Simulation summary

formula & symmetry & system & functional & remark & result & observed \\
\hline
orthorhombic RbAgSe₄ & P2₁2₁2₁, no. 19 & interstitial H atom (Hᵢ) & HSE & further charges may be stable & transition level above valence band (+1/-1) 0.84 eV; transition level below conduction band (+1/-1) 1.11 eV & - \\
Gd2S3-type Y₂O₃ & Pnma, no. 62 & interstitial H atom (Hᵢ) & HSE & - & transition level above valence band (+1/-1) 3.30 eV; transition level below conduction band (+1/-1) 0.97 eV & - \\
monoclinic C₆H₄CsNO₃ & P2₁/c, no. 14 & Cs vacancy (V_Cs) & r2SCAN+rVV10 with HSE06 band edges & further charges may be stable & transition level above valence band (0/-1) 1.36 eV; transition level below conduction band (0/-1) 2.42 eV & - \\
Mg3WN4 & Pmn21 & Pr on Mg's site, site 2a at 0 0.16 0 & r2SCAN with HSE06 band edges & 4f levels left out & transition level above valence band (+1/0) 3.75 eV; transition level below conduction band (+1/0) 1.08 eV; transition level above valence band (0/-1) 4.27 eV; transition level below conduction band (0/-1) 0.55 eV & - \\
2H-MoS₂ & P6₃/mmc, no. 194 & vacancy-Ta pair (V_Mo–Ta_Mo) & HSE & - & transition level above valence band (0/-1) 0.15 eV; transition level below conduction band (0/-1) 1.29 eV & - \\
cubic InP & F-43m, no. 216 & P-Mg pair (P_In–Mg_In) & r²SCAN & - & transition level above valence band (+1/0) 0.92 eV; transition level above valence band (0/-1) 1.06 eV & - \\
open-framework Si (Si24) & Cmcm & B on Si's site, site 8f at 0 0.03 0.09 & DD-RSH-CAM & - & transition level above valence band (0/-1) 0.03 eV; transition level below conduction band (0/-1) 0.97 eV & Si (Fd-3m): defect level above the valence band = 0.045 eV (for B, shallow acceptor); Si (diamond, Fd-3m): defect level above the valence band = 0.045 eV (for B, acceptor) \\
rhombohedral Ga₃O₃(PO₄) & R3m, no. 160 & O self-interstitial (Oᵢ) & r2SCAN with HSE06 band edges & - & transition level above valence band (+2/+1) 0.51 eV; transition level below conduction band (+2/+1) 4.92 eV; transition level above valence band (+1/0) 1.82 eV; transition level below conduction band (+1/0) 3.61 eV; transition level above valence band (0/-1) 2.93 eV; transition level below conduction band (0/-1) 2.50 eV & - \\